Simulation summary

[r2SCAN meta-GGA] BaMg4Au2 [P42/mnm]: unscreened Drude ħω_p = 4.14 eV, lowest unscreened intraband plasma energy over electric-field directions = 3.57 eV, lowest bulk plasmon energy = 9.06 eV, plasmonic quality factor −ε_1/ε_2 at 633 nm = 0.79, solar absorptance at zero transmittance = 29 %, fraction of daylight transmitted by a 10-nm-thick film = 25 %
[r2SCAN meta-GGA] NaVSe2 [R-3m, rhombohedral]: average QTAIM atomic volume of Na = 9.3 Å3, average QTAIM atomic volume of V = 10.9 Å3, average QTAIM atomic volume of Se = 31.8 Å3
[r2SCAN meta-GGA] BaRhIrSi2 [I-4m2] (remark: metallic, and in good metals electrons carry most of the heat): carrier thermal conductivity at 300 K according to the Wiedemann–Franz law = 43 W m-1 K-1, bulk modulus divided by modulus of rigidity = 1.41, longitudinal speed of sound = 4.45 km s⁻¹, shear sound velocity = 2.69 km s⁻¹, mean sound speed = 2.97 km s⁻¹, Θ_D = 323 K, minimum lattice contribution to the thermal conductivity = 0.73 W m-1 K-1
[DD-RSH-CAM] cubic antiperovskite Na3OCl, point defect H_i: (+/-) thermodynamic transition level above the valence band edge = 5.05 eV, (+/-) thermodynamic transition level below the conduction band edge = 0.93 eV
[r²SCAN+rVV10] KAu3Te2 [P-3m1, trigonal]: splitting of the top two valence bands = 0.00 eV
[r2SCAN meta-GGA] BaCaLaBiO6 [P-1, triclinic]: stiffness matrix element C11 = 172 GPa, stiffness matrix element C12 = 106 GPa, stiffness matrix element C13 = 71.7 GPa, stiffness matrix element C22 = 178 GPa, stiffness matrix element C23 = 84.9 GPa, stiffness matrix element C33 = 182 GPa
[TM] TaFe4Au [F-43m, cubic]: magnetization M = 1.06 Bohr magnetons per atom
[r2SCAN meta-GGA] HfFeSi2 [Immm, orthorhombic]: modulus of rigidity (G) = 114 GPa, Young's modulus E = 273 GPa, Poisson's ratio σ = 0.20, mass density = 8.64 g/cm^3, inverse volume compressibility = 149 GPa, universal elastic anisotropy index = 0.10
[r2SCAN meta-GGA] YNiGa2 [Cmcm, orthorhombic]: Y 4d orbital occupancy per atom = 2.1, centre of gravity of the occupied Y 4d states with respect to the Fermi energy = -2.44 eV, Ni 3d orbital occupancy per atom = 8.8, centre of gravity of the occupied Ni 3d states with respect to the Fermi energy = -2.01 eV, Ga 4s orbital occupancy per atom = 1.1, centre of gravity of the occupied Ga 4s states with respect to the Fermi energy = -6.66 eV
[r2SCAN meta-GGA] TiFe3Si2 [P-3m1, trigonal]: average QTAIM atomic volume of Ti = 8.3 Å3, average QTAIM atomic volume of Fe = 11.5 Å3, average QTAIM atomic volume of Si = 11.2 Å3
[r2SCAN meta-GGA] ZnAl2Se4 [I-4, tetragonal], at 300 K: median phonon mean free path for heat conduction = 120 nm, median v_g of heat-carrying phonons = 2.4 km s⁻¹, median lifetime of the phonons responsible for heat conduction = 47 ps
[DFT (PBEsol)] Pd7Cd [Fm-3m, cubic], +1.2% uniaxial strain along [110]: min. optical phonon freq. at Γ (imag. as negative) = 92.24 cm⁻¹
[AFQMC on cohesion (against r²SCAN)] CaSi6N8 [Imm2, orthorhombic]: AFQMC correction to E_coh = 0.04 eV per atom
[r²SCAN+U+rVV10] Rb3Tl3CrBr8 [C2/m]: principal EFG component V_zz at the Cr site = -7.32 ×10²¹ V/m², Cr quadrupolar asymmetry parameter η_Q = 0.01, absolute value of the nuclear quadrupole coupling constant of chromium = 26.5 MHz, Cr NQR frequency ν_NQR (highest line) = 13.3 MHz
[r²SCAN with HSE06's shift] amorphous indium zinc oxide (Zn/(In+Zn) = 0.41) (remark: a learned potential made the glass): index of refraction (n) for 633 nm light = 2.173
[r²SCAN+rVV10] C24H48N2O2 [P-1, triclinic]: absolute value of the nuclear quadrupole coupling constant of nitrogen = 4.42 MHz, N NQR frequency ν_NQR (highest line) = 3.57 MHz